crystal & space group & system & expt. & functional & remark & result \\
\hline
CaFe2SiP & - & (100) film, about 8 Å thick, with Sr for the outermost Ca & - & PBEsol+DMFT & - & Sommerfeld parameter γ 45.780 mJ/(mol K²) \\
Tl2NiSnTe4 & I-42m & - & - & PBEsol+DMFT & - & Sommerfeld parameter γ 38.296 mJ/(mol K²) \\
MgV2O5 & Cmcm & - & - & r2SCAN+U, quasi-harmonic to first order, at constant pressure, with the electrons' part, if any & - & Cp(300 K) from r2SCAN+U 144.8 J/(mol K) \\
La7PN5 & Cmcm & - & - & r2SCAN & - & ΔE_hull 6 meV atom⁻¹; atomisation energy per atom 5.68 eV/atom; electronic DOS g(EF) 0.30 per eV per atom; unrenormalized Sommerfeld coefficient γ0 9.2 mJ/(mol K²); density 6.63 g/cm3 \\
K2Br3F6 & C2/c & - & - & r2SCAN & - & ΔE_hull 63 meV atom⁻¹; atomisation energy per atom 2.57 eV/atom; electronic DOS g(EF) 0.18 per eV per atom; unrenormalized Sommerfeld coefficient γ0 4.6 mJ/(mol K²); density 2.82 g/cm3 \\
WCoNi6 & Fmmm & - & - & PBEsol+DMFT & - & Sommerfeld parameter γ 31.368 mJ/(mol K²) \\
Ir3RhCo4(11-20) & R3m & slab thickness = 5.3 Å & - & PBEsol+DMFT & - & Sommerfeld parameter γ 170.32 mJ/(mol K²) \\
MgSnSe2 & R-3m & - & - & PBEsol & - & 298.15 K entropy 163.72 J/(mol K) \\
huntite-type TmAl3(BO3)4 & - & - & - & r2SCAN & - & entropy of lattice vibrations at 50 K 10 J/(mol K); entropy of lattice vibrations at 100 K 42 J/(mol K); entropy of lattice vibrations at 200 K 136 J/(mol K); entropy of lattice vibrations at 298 K 236 J/(mol K); entropy of lattice vibrations at 600 K 484 J/(mol K); entropy of lattice vibrations at 1000 K 708 J/(mol K) \\
Tb2Au2Sn & P4/mbm & - & - & r2SCAN & 4f levels left out & ΔE_hull 41 meV atom⁻¹; electronic DOS g(EF) 0.39 per eV per atom; unrenormalized Sommerfeld coefficient γ0 4.55 mJ/(mol K²); density 11.76 g/cm3; formation energy with SOC -0.943 eV/atom \\
Nb2PdSi2 & Immm & under uniaxial strain of -0.75% in the [100] direction & - & PBEsol+DMFT & - & Sommerfeld parameter γ 4.275 mJ/(mol K²) \\
LuInP2O8 & I-4m2 & - & - & PBEsol & - & mean electronic dielectric constant ε∞ 3.465; orientation-averaged linear thermal expansion coefficient αL(300 K) 5.446 10⁻⁶/K; linear thermal expansivity normal to the c-axis at 300 K 5.738 10⁻⁶/K; CTE ∥ c at 300 K 4.862 10⁻⁶/K; average Grüneisen parameter at 300 K 0.954; Cp at 300 K 203.6 J/(mol K) \\
Te2S & Pmc21 & - & - & PET-MAD, harmonic, on a structure that the potential relaxed and DFT didn't & - & upper-to-lower edge frequency ratio of the lowest phonon band gap (machine-learning potential, 1 if no gap) 1.23; MLIP zero-point energy E_ZPE 22.8 meV atom⁻¹; vibrational entropy at 298 K from a machine-learning potential 129.3 J/(mol K) \\
Ce2PbH2 & I4/mmm & - & - & r2SCAN & - & ΔE_hull 0.0 meV atom⁻¹; atomisation energy per atom 3.82 eV/atom; electronic DOS g(EF) 0.23 per eV per atom; unrenormalized Sommerfeld coefficient γ0 2.75 mJ/(mol K²); density 8.16 g/cm3; formation energy with SOC -0.748 eV/atom \\
Ca3Au3In & Pnma & - & - & r2SCAN & - & ΔE_hull 0.0 meV atom⁻¹; atomisation energy per atom 3.52 eV/atom; electronic DOS g(EF) 0.43 per eV per atom; unrenormalized Sommerfeld coefficient γ0 7.14 mJ/(mol K²); density 8.03 g/cm3; formation energy with SOC -0.830 eV/atom \\
Ba2NiI & P21/m & lattice parameters set to Sr2NiI values & - & PBEsol+DMFT & - & Sommerfeld parameter γ 5.772 mJ/(mol K²) \\
glassy W7C3 & - & - & - & r2SCAN & a learned potential made the glass & electronic DOS g(EF) 0.46 per eV per atom; noninteracting Sommerfeld coefficient 1.3 ×10⁻⁴ k_B/K per atom \\
shandite Co3In2S2 & - & - & - & r2SCAN & - & entropy of lattice vibrations at 50 K 22.4 J/(mol K); entropy of lattice vibrations at 100 K 70.0 J/(mol K); entropy of lattice vibrations at 200 K 153.3 J/(mol K); entropy of lattice vibrations at 298 K 213.5 J/(mol K); entropy of lattice vibrations at 600 K 329.0 J/(mol K); entropy of lattice vibrations at 1000 K 416.5 J/(mol K) \\
LiAg2VO4 & I-4 & - & - & r2SCAN & - & Cv(50 K) 49.6 J/(mol K); Cv(100 K) 83.2 J/(mol K); Cv(200 K) 131.2 J/(mol K); Cv(298 K) 156.8 J/(mol K); Cv(600 K) 185.6 J/(mol K); Cv(1000 K) 193.6 J/(mol K) \\
Zn3FeCr8S16 & R3m & - & - & r2SCAN & - & entropy of lattice vibrations at 50 K 36 J/(mol K); entropy of lattice vibrations at 100 K 160 J/(mol K); entropy of lattice vibrations at 200 K 448 J/(mol K); entropy of lattice vibrations at 298 K 678 J/(mol K); entropy of lattice vibrations at 600 K 1134 J/(mol K); entropy of lattice vibrations at 1000 K 1484 J/(mol K) \\
CaLa5S6 & C2/m & - & - & r2SCAN+rVV10 & - & ΔE_hull 26 meV atom⁻¹; atomisation energy per atom 5.93 eV/atom; electronic DOS g(EF) 0.44 per eV per atom; unrenormalized Sommerfeld coefficient γ0 12.4 mJ/(mol K²); density 5.16 g/cm3 \\
SrZn3 & Pmmn & - & - & r2SCAN & - & ΔE_hull 14 meV atom⁻¹; atomisation energy per atom 1.79 eV/atom; electronic DOS g(EF) 0.40 per eV per atom; unrenormalized Sommerfeld coefficient γ0 3.76 mJ/(mol K²); density 5.30 g/cm3 \\
SrTi(BO3)2 & R-3 & - & - & r2SCAN & - & entropy of lattice vibrations at 50 K 10 J/(mol K); entropy of lattice vibrations at 100 K 40 J/(mol K); entropy of lattice vibrations at 200 K 104 J/(mol K); entropy of lattice vibrations at 298 K 161 J/(mol K); entropy of lattice vibrations at 600 K 292 J/(mol K); entropy of lattice vibrations at 1000 K 406 J/(mol K) \\
Na2SnGeBr6 & R3 & - & - & r2SCAN+rVV10, harmonic & - & first phonon band gap edge ratio from r2SCAN (upper/lower, 1 when there is no gap) 1; r2SCAN-calculated energy of zero-point motion 18.7 meV atom⁻¹; r2SCAN phonon entropy Sph(298 K) 482 J/(mol K) \\
La3OsSi2 & Pnma & - & - & a learned potential, harmonic, on a structure that the potential relaxed and DFT didn't & - & upper-to-lower edge frequency ratio of the lowest phonon band gap (machine-learning potential, 1 if no gap) 1.53; MLIP zero-point energy E_ZPE 26.8 meV atom⁻¹; vibrational entropy at 298 K from a machine-learning potential 233.4 J/(mol K) \\
Zr2Co2Ni & C2/c & - & - & r2SCAN & - & ΔE_hull 143 meV atom⁻¹; atomisation energy per atom 5.29 eV/atom; electronic DOS g(EF) 0.84 per eV per atom; unrenormalized Sommerfeld coefficient γ0 9.90 mJ/(mol K²); density 7.96 g/cm3 \\
BiI3 & P-31m & - & BiI3 (AsI3 type, R-3): standard entropy 53.7 cal/(mol K) (298 K) & r2SCAN+rVV10 & - & entropy of lattice vibrations at 50 K 60.4 J/(mol K); entropy of lattice vibrations at 100 K 116.0 J/(mol K); entropy of lattice vibrations at 200 K 181.6 J/(mol K); entropy of lattice vibrations at 298 K 220.4 J/(mol K); entropy of lattice vibrations at 600 K 289.6 J/(mol K); entropy of lattice vibrations at 1000 K 340.8 J/(mol K) \\
Ba3Sb2O6 & P-1 & - & - & r2SCAN & - & Cv(50 K) 86 J/(mol K); Cv(100 K) 150 J/(mol K); Cv(200 K) 208 J/(mol K); Cv(298 K) 235 J/(mol K); Cv(600 K) 262 J/(mol K); Cv(1000 K) 270 J/(mol K) \\
amorphous As28Te65Se7 & - & - & - & r2SCAN+rVV10 & a learned potential made the glass & vibrational entropy at 300 K 5.80 k_B per atom; zero-point energy 19.7 meV atom⁻¹ \\
KDy2Cl7 & P21/c & - & - & r2SCAN+rVV10 & - & Cv(50 K) 87 J/(mol K); Cv(100 K) 166 J/(mol K); Cv(200 K) 221 J/(mol K); Cv(298 K) 236 J/(mol K); Cv(600 K) 246 J/(mol K); Cv(1000 K) 248 J/(mol K) \\
Ta2CrMo2Fe & C2/m & - & - & PBEsol+DMFT & - & Sommerfeld parameter γ 32.370 mJ/(mol K²) \\
Li2BeH4 & P21/c & - & - & r2SCAN & - & Cv(50 K) 7.7 J/(mol K); Cv(100 K) 27.3 J/(mol K); Cv(200 K) 61.6 J/(mol K); Cv(298 K) 84.7 J/(mol K); Cv(600 K) 128.1 J/(mol K); Cv(1000 K) 152.6 J/(mol K) \\